DFT results

Compound, Space group, Method, Total magnetic moment per atom [μB/atom]
Cs5(N3)Se2, "C2/c, No. 15", r2SCAN, 0.00